Calculated properties

1. Ta2O2N (P-3m1): r2SCAN+rVV10 conventional cell volume (Z = 1) 57.00 Å³
2. Mg2LiO2 (R-3m): r2SCAN+rVV10 conventional cell volume (hexagonal axes, Z = 6) 342.3 Å³